DFT results

compound  symmetry  functional  unit cell volume [Å³]  number of atoms in the cell
CsCoSe2  C2/m  DFT-PBEsol  181.7  8